Calculated properties

According to DFT-PBEsol, Mn6Sc2W (space group I4_1/amd, no. 141) has a D_calc of 8.63 g cm⁻³, a decomposition energy (negative if stable) of 48 meV/atom and a DOS(EF) of 1.11 per eV per atom.
At the DFT-r2SCAN level, rock-salt TaC (space group Fm-3m) (no spin) shows a D_calc of 14.43 g cm⁻³, an energy of cohesion of 8.47 eV per atom and a DOS(EF) of 0.299 per eV per atom. As measured, TaC (Fm-3m) has a density of 14.3 g/cm³ (298 K). As measured, TaC (NaCl type, Fm-3m) has a cohesive energy of 8.49 eV per atom.
At the DFT-r2SCAN level, AuTa2W (space group Fm-3m, no. 225) shows a D_calc of 17.88 g cm⁻³, a decomposition energy (negative if stable) of 249 meV/atom, an energy of cohesion of 6.73 eV per atom and a DOS(EF) of 0.57 per eV per atom.
At the DFT-r2SCAN level, Cu3O4Ru (space group Pnnm, no. 58) shows a D_calc of 6.35 g cm⁻³, a decomposition energy (negative if stable) of 38 meV/atom, an energy of cohesion of 4.46 eV per atom and a DOS(EF) of 0.15 per eV per atom.
According to r²SCAN+rVV10, amorphous As36Ga6Te58 (remark: a learned potential made the glass) has a material density of 5.38 g cm⁻³.
According to DFT-r2SCAN, As5Cr3EuTi (space group R3m, no. 160) has a D_calc of 6.47 g cm⁻³, an energy of cohesion of 3.81 eV per atom and a DOS(EF) of 0.307 per eV per atom.
According to r²SCAN+rVV10, LiGaBr4 (space group P21/c) has a D_calc of 3.93 g cm⁻³, a decomposition energy (negative if stable) of -36 meV/atom and an energy of cohesion of 2.99 eV per atom.
At the r²SCAN+rVV10 level, In2Se5Zn2 (space group C2, no. 5) shows a D_calc of 5.39 g cm⁻³, a decomposition energy (negative if stable) of 3 meV/atom and an energy of cohesion of 3.22 eV per atom.